Cu₃Ge (I4/mmm)
functional: GGA-PBEsol
D_calc: 8.944 g/cm³
mean NN distance: 2.583 Å
cell parameter a: 3.662 Å
lattice parameter c: 7.290 Å
average Cu-site bond length (12 nearest neighbors): 2.585 Å